formula & symmetry & method & remark & result \\
\hline
AlNb3Ru4 & I4/mmm & r²SCAN & - & conventional cell volume 242.0 Å³; number of atoms in the cell 16; volume per atom 15.12 Å³ \\
Hg7In5 & C2/m & r²SCAN & - & unit cell volume 628.6 Å³; number of formula units Z 2 \\
Br4K2Pt & P4/mmm & GGA-PBE & - & conventional cell volume (Z = 1) 252.0 Å³ \\
SO3 & Cmcm & DFT-LDA & doubtful: it relaxed to a cell whose proportions differ from the given one's by over 8% & volume of the unit cell 256.7 Å³; number of formula units Z 4 \\